Calculated properties

Pd5PbSi [P4/mmm]
functional: r2SCAN
Drude plasma energy ħΩ_p: 3.27 eV
root-mean-square Fermi velocity: 6.72 ×10⁵ m/s
λ × ρ_0: 33.0 ×10⁻¹⁶ Ω m²
minimum plasma energy ħω_p: 3.19 eV
Drude plasma energy (maximum over directions): 3.44 eV
ρλ product along the best axis: 27.7 ×10⁻¹⁶ Ω m²

Ba3Pd2In9 [Immm]
functional: r2SCAN
Drude plasma energy ħΩ_p: 2.67 eV
root-mean-square Fermi velocity: 4.20 ×10⁵ m/s
λ × ρ_0: 32.8 ×10⁻¹⁶ Ω m²
minimum plasma energy ħω_p: 2.24 eV
Drude plasma energy (maximum over directions): 3.08 eV
ρλ product along the best axis: 25.9 ×10⁻¹⁶ Ω m²

Ba3Zn2Bi4 [C2/m]
functional: r2SCAN+rVV10
Drude plasma energy ħΩ_p: 1.61 eV
root-mean-square Fermi velocity: 4.52 ×10⁵ m/s
λ × ρ_0: 92.5 ×10⁻¹⁶ Ω m²
minimum plasma energy ħω_p: 0.55 eV
Drude plasma energy (maximum over directions): 2.12 eV
ρλ product along the best axis: 56.8 ×10⁻¹⁶ Ω m²

Hf2Mn [P-3m1]
functional: r2SCAN
Drude plasma energy ħΩ_p: 1.55 eV
root-mean-square Fermi velocity: 2.28 ×10⁵ m/s
λ × ρ_0: 51.2 ×10⁻¹⁶ Ω m²
minimum plasma energy ħω_p: 1.42 eV
Drude plasma energy (maximum over directions): 1.61 eV
ρλ product along the best axis: 47.4 ×10⁻¹⁶ Ω m²

La2Rh2In [Immm]
functional: r2SCAN
Drude plasma energy ħΩ_p: 3.55 eV
root-mean-square Fermi velocity: 4.06 ×10⁵ m/s
λ × ρ_0: 17.1 ×10⁻¹⁶ Ω m²
minimum plasma energy ħω_p: 2.98 eV
Drude plasma energy (maximum over directions): 4.29 eV
ρλ product along the best axis: 12.3 ×10⁻¹⁶ Ω m²

Hf4MnCo3 [Pmmm]
functional: r2SCAN
Drude plasma energy ħΩ_p: 3.68 eV
root-mean-square Fermi velocity: 4.81 ×10⁵ m/s
λ × ρ_0: 18.7 ×10⁻¹⁶ Ω m²
minimum plasma energy ħω_p: 3.40 eV
Drude plasma energy (maximum over directions): 3.83 eV
ρλ product along the best axis: 17.0 ×10⁻¹⁶ Ω m²

CuHfSnS3 [Pmma]
functional: r2SCAN+rVV10
Drude plasma energy ħΩ_p: 3.03 eV
root-mean-square Fermi velocity: 5.97 ×10⁵ m/s
λ × ρ_0: 37.7 ×10⁻¹⁶ Ω m²
minimum plasma energy ħω_p: 1.02 eV
Drude plasma energy (maximum over directions): 5.04 eV
ρλ product along the best axis: 15.0 ×10⁻¹⁶ Ω m²

Mg8PdZn3 [P2]
functional: r2SCAN
Drude plasma energy ħΩ_p: 4.16 eV
root-mean-square Fermi velocity: 6.07 ×10⁵ m/s
λ × ρ_0: 19.2 ×10⁻¹⁶ Ω m²
minimum plasma energy ħω_p: 3.12 eV
Drude plasma energy (maximum over directions): 4.71 eV
ρλ product along the best axis: 15.7 ×10⁻¹⁶ Ω m²

CaLaPdGe2 [C2/m]
functional: r2SCAN
Drude plasma energy ħΩ_p: 2.61 eV
root-mean-square Fermi velocity: 3.64 ×10⁵ m/s
λ × ρ_0: 28.3 ×10⁻¹⁶ Ω m²
minimum plasma energy ħω_p: 1.82 eV
Drude plasma energy (maximum over directions): 3.32 eV
ρλ product along the best axis: 18.5 ×10⁻¹⁶ Ω m²

MgRu2Zn [P4mm]
functional: r2SCAN
Drude plasma energy ħΩ_p: 2.55 eV
root-mean-square Fermi velocity: 3.66 ×10⁵ m/s
λ × ρ_0: 36.5 ×10⁻¹⁶ Ω m²
minimum plasma energy ħω_p: 1.59 eV
Drude plasma energy (maximum over directions): 2.91 eV
ρλ product along the best axis: 27.7 ×10⁻¹⁶ Ω m²

Nb6RhZn [I4/mmm]
functional: r2SCAN
Drude plasma energy ħΩ_p: 3.64 eV
root-mean-square Fermi velocity: 3.38 ×10⁵ m/s
λ × ρ_0: 14.3 ×10⁻¹⁶ Ω m²
minimum plasma energy ħω_p: 3.02 eV
Drude plasma energy (maximum over directions): 3.92 eV
ρλ product along the best axis: 12.8 ×10⁻¹⁶ Ω m²

NaCuScTe3 [P2_1/m]
functional: r2SCAN+rVV10
Drude plasma energy ħΩ_p: 2.59 eV
root-mean-square Fermi velocity: 4.64 ×10⁵ m/s
λ × ρ_0: 37.1 ×10⁻¹⁶ Ω m²
minimum plasma energy ħω_p: 0.44 eV
Drude plasma energy (maximum over directions): 3.45 eV
ρλ product along the best axis: 21.0 ×10⁻¹⁶ Ω m²

Ba2PdCuP2 [P-6m2]
functional: r2SCAN
Drude plasma energy ħΩ_p: 3.26 eV
root-mean-square Fermi velocity: 6.53 ×10⁵ m/s
λ × ρ_0: 31.8 ×10⁻¹⁶ Ω m²
minimum plasma energy ħω_p: 0.18 eV
Drude plasma energy (maximum over directions): 3.99 eV
ρλ product along the best axis: 21.2 ×10⁻¹⁶ Ω m²

ordered BaIn0.25Ga0.75 [Pmm2]
functional: r2SCAN
Drude plasma energy ħΩ_p: 2.42 eV
root-mean-square Fermi velocity: 3.24 ×10⁵ m/s
λ × ρ_0: 28.9 ×10⁻¹⁶ Ω m²
minimum plasma energy ħω_p: 1.69 eV
Drude plasma energy (maximum over directions): 2.97 eV
ρλ product along the best axis: 20.1 ×10⁻¹⁶ Ω m²

CrTeSe [P2_1/m]
functional: r2SCAN+rVV10
Drude plasma energy ħΩ_p: 3.41 eV
root-mean-square Fermi velocity: 4.98 ×10⁵ m/s
λ × ρ_0: 22.4 ×10⁻¹⁶ Ω m²
minimum plasma energy ħω_p: 2.61 eV
Drude plasma energy (maximum over directions): 4.40 eV
ρλ product along the best axis: 13.7 ×10⁻¹⁶ Ω m²

V6Mo5Sn [Immm]
functional: r2SCAN
Drude plasma energy ħΩ_p: 3.43 eV
root-mean-square Fermi velocity: 3.06 ×10⁵ m/s
λ × ρ_0: 14.0 ×10⁻¹⁶ Ω m²
minimum plasma energy ħω_p: 3.29 eV
Drude plasma energy (maximum over directions): 3.59 eV
ρλ product along the best axis: 12.4 ×10⁻¹⁶ Ω m²

Eu2RhPdGa4 [Amm2]
functional: r2SCAN
Drude plasma energy ħΩ_p: 3.83 eV
root-mean-square Fermi velocity: 3.88 ×10⁵ m/s
λ × ρ_0: 15.0 ×10⁻¹⁶ Ω m²
minimum plasma energy ħω_p: 3.47 eV
Drude plasma energy (maximum over directions): 4.22 eV
ρλ product along the best axis: 11.9 ×10⁻¹⁶ Ω m²

Y2FeNiAl4 [Amm2]
functional: r2SCAN
Drude plasma energy ħΩ_p: 2.94 eV
root-mean-square Fermi velocity: 3.24 ×10⁵ m/s
λ × ρ_0: 20.2 ×10⁻¹⁶ Ω m²
minimum plasma energy ħω_p: 2.22 eV
Drude plasma energy (maximum over directions): 3.43 eV
ρλ product along the best axis: 15.1 ×10⁻¹⁶ Ω m²

TaV2Pt [P4_2/mmc]
functional: r2SCAN
Drude plasma energy ħΩ_p: 2.49 eV
root-mean-square Fermi velocity: 2.10 ×10⁵ m/s
λ × ρ_0: 18.2 ×10⁻¹⁶ Ω m²
minimum plasma energy ħω_p: 2.43 eV
Drude plasma energy (maximum over directions): 2.61 eV
ρλ product along the best axis: 16.3 ×10⁻¹⁶ Ω m²

ZrTi2Ni2Pd2As4 [Pm]
functional: r2SCAN
Drude plasma energy ħΩ_p: 1.05 eV
root-mean-square Fermi velocity: 2.03 ×10⁵ m/s
λ × ρ_0: 95.6 ×10⁻¹⁶ Ω m²
minimum plasma energy ħω_p: 0.86 eV
Drude plasma energy (maximum over directions): 1.23 eV
ρλ product along the best axis: 73.3 ×10⁻¹⁶ Ω m²

FePt6Zn5 [Immm]
functional: r2SCAN
Drude plasma energy ħΩ_p: 3.22 eV
root-mean-square Fermi velocity: 4.75 ×10⁵ m/s
λ × ρ_0: 25.4 ×10⁻¹⁶ Ω m²
minimum plasma energy ħω_p: 2.15 eV
Drude plasma energy (maximum over directions): 4.16 eV
ρλ product along the best axis: 16.6 ×10⁻¹⁶ Ω m²

Ca3Ni4As4 [Pmmm]
functional: r2SCAN
Drude plasma energy ħΩ_p: 2.57 eV
root-mean-square Fermi velocity: 2.91 ×10⁵ m/s
λ × ρ_0: 26.6 ×10⁻¹⁶ Ω m²
minimum plasma energy ħω_p: 2.19 eV
Drude plasma energy (maximum over directions): 3.09 eV
ρλ product along the best axis: 18.1 ×10⁻¹⁶ Ω m²

Nb4Ru5Al [P4/mmm]
functional: r2SCAN
Drude plasma energy ħΩ_p: 4.22 eV
root-mean-square Fermi velocity: 3.94 ×10⁵ m/s
λ × ρ_0: 12.8 ×10⁻¹⁶ Ω m²
minimum plasma energy ħω_p: 2.10 eV
Drude plasma energy (maximum over directions): 4.95 eV
ρλ product along the best axis: 9.53 ×10⁻¹⁶ Ω m²

CaAg2Zn9 [R-3m]
functional: r2SCAN
Drude plasma energy ħΩ_p: 3.86 eV
root-mean-square Fermi velocity: 6.30 ×10⁵ m/s
λ × ρ_0: 23.5 ×10⁻¹⁶ Ω m²
minimum plasma energy ħω_p: 3.69 eV
Drude plasma energy (maximum over directions): 3.94 eV
ρλ product along the best axis: 22.3 ×10⁻¹⁶ Ω m²